DFT results

Formula; Symmetry; Method; Result
Ir1 Na2 Ni1; R3m; r2SCAN+rVV10; unit-cell volume (hexagonal axes, 12 atoms) 220.5 Å³
VCo3; P63/mmc; MACE-MPA-0 (machine-learned potential); "unit cell volume 263.1 Å³; number of atoms in the cell 24"
As1 Cs1 Cu2 O4; I-42d; r2SCAN+U; "cell volume V 623.0 Å³; number of formula units Z 4"
NaFe3O5; Pnnm; r2SCAN+U; volume of the unit cell (36 atoms) 389.9 Å³
α-GaN; -; Stillinger-Weber (force field); "cell volume 45.93 Å³; number of formula units Z 2"
La1 Na1 O4 Ti1; Cmc2_1; HSE06; "conventional cell volume 363.2 Å³; number of formula units Z 4; volume per atom 12.97 Å³"
delta-Al3Ni2; -; mBEEF; cell volume V (5 atoms) 66.81 Å³
Hf2ReB2; P4/mbm; r2SCAN; conventional cell volume (10 atoms) 129.7 Å³